First-principles data

Crystal, Space group, Method, Result
tetragonal NbVC, "I-42d, #122", r2SCAN, unit cell volume (Z = 8) 304.8 Å³
orthorhombic iron diantimonide (FeSb2), "Pnnm, #58", PBEsol, unit cell volume 115.8 Å³; number of formula units Z 2
Li4TiSnO6, C2, r2SCAN, unit cell volume 225.6 Å³; number of atoms in the cell 24
rhombohedral CaB2SiO6, "R-3, #148", MACE-MPA-0 (machine-learned potential), "unit cell volume (hexagonal axes, Z = 3) 290.6 Å³"